Pd₃Sr₂Ge (space group R-3m); vdW-DF-cx; average DOS within approximately ±0.2 eV of the Fermi level 0.464 states/eV per atom
IrTlTe₂ (space group P-3m1); HSE06 hybrid DFT; average DOS within approximately ±0.2 eV of the Fermi level 0.138 states/eV per atom; arithmetic mean of the Voigt and Reuss shear moduli 26.74 GPa; aggregate Young's modulus Y (VRH) 69.04 GPa; second-order elastic constant C11 114.5 GPa; second-order elastic constant C12 45.80 GPa; second-order elastic constant C13 31.67 GPa